AMSET without the carriers' screening of phonons (r²SCAN's bands fitted to HSE06's, with spin-orbit coupling) run on InS [No. 194], temperature: 900, bands: hse06, carriers: holes, doping: 19 finished: AMSET-predicted Seebeck coefficient α at n_h = 10¹⁹ cm⁻³ and T = 900 K = 428 μV K⁻¹, maximum p-type power factor at 900 K from AMSET = 5.6 μW/(cm K²), maximum p-type power factor along the best axis at 900 K from AMSET = 9.7 μW/(cm K²), AMSET peak σS² along the most favorable axis divided by σS² along the least favorable axis at equal p-type doping and 900 K = 2.7, p-type zT_max at 900 K for an assumed κ_lat = 0.43